DFT results

We ran r2SCAN on Na2SrNpF8 in I-4m2 and found that its Np magnetic moment is 2.64 μ_B. When thallium copper carbonate in P2₁/c is calculated with r²SCAN+U, the computed minimum direct band gap is 1.97 eV and the computed Eg^SOC is 1.96 eV. When an O atom occupying an As lattice site (O_As) in monoclinic zinc diarsenide (lattice site 4e (0.07, 0.74, 0.89), growth environment where the defect forms most readily) is calculated with r²SCAN with HSE06 band edges, the formation energy at the VBM for charge state +1 is 2.09 eV, the formation energy at the VBM for charge state 0 is 2.13 eV and the formation energy at the VBM for charge state -1 is 2.48 eV. When Yb₂Fe₃O₇ in Cmc2₁ is calculated with r²SCAN+U, the formation enthalpy is -2.4 eV/atom. We ran SevenNet-0 (machine-learned potential) on ThCr2Si2-type SrCo₂Si₂ and found that its lowest zone-centre optic mode frequency (negative when imaginary) is 122.2 1/cm. We ran r²SCAN with HSE06 band edges on a Bi-on-Pt antisite (Bi_Pt) in BiCuPtS₃ in P2₁2₁2₁ and found that its unpaired electron number in the q = 0 state is 1 and its unpaired electron number in the q = -1 state is 0.00. We ran r²SCAN+rVV10 on Gd₂I₅ in P2₁/m and found that its volume is 37 Å3/atom. We ran r²SCAN+SOC on YAsOSe₂ in P4/nmm (remark: The undoped crystal's own electrons and holes change the coefficient by 10 μV/K or more up to 10¹⁸ per cm³ at 300 K, up to 10¹⁹ at 600 K and up to 10²⁰ at 900 K, and the second set's often at heavier doping and lower temperature too. Those values, of which some even have their sign reversed, hang on the gap, and on giving electrons and holes the same relaxation time. r2SCAN usually makes a gap too narrow) and found that its Seebeck coefficient Sa of the undoped material at 900 K is -58 uV/K. We ran r2SCAN on a (101̄0)-oriented hcp holmium surface in P6₃/mmc (Ho-terminated, with Ho beneath) and found that its direction-averaged surface stress (tensile positive) is 0.8 N/m. When the palladium/aluminum nitride (0001̄) metal-semiconductor junction is calculated with r²SCAN with HSE06 band edges (remark: this method failed its lab check), the electron barrier height is 3.80 eV and the hole barrier height is 1.81 eV. When an As atom occupying a Te lattice site (As_Te) in 2H-tungsten telluride (1 out of 16) is calculated with r²SCAN+rVV10, the cell parameter a is 3.542 Å, the lattice constant c is 13.99 Å, the average bond length at the dopant site (3 nearest neighbors) is 2.524 Å and the change in cell volume per atom is -1.966 %. We ran r2SCAN on Ca2Ni2Ge in C2/c and found that its volume-normalised absorption cross-section of a small spherical particle in water over 400–700 nm is 23 μm²/μm³ and its volume-normalised absorption cross-section of a small spherical particle in water over 700–1350 nm is 4.8 μm²/μm³. When Li₂CuSn₂ in I4₁/amd is calculated with r2SCAN, the N(E) within ~0.2 eV of EF is 0.261 states/eV per atom. We ran r2SCAN on Pb₂NdAl₃O₈ in Pn3̄m (remark: without LO-TO splitting) and found that its maximum zone-center phonon frequency (no LO-TO splitting) is 974 1/cm. When TiNiB in Cmcm is calculated with r2SCAN, the CIELAB lightness is 78, the CIELAB red-green coordinate a* is -2, the CIELAB yellow-blue coordinate b* is 0.00 and the CIE 1976 a,b chroma is 2. We ran r2SCAN on MgCo4In6 in I-42m and found that its mass density is 7.36 g cm⁻³.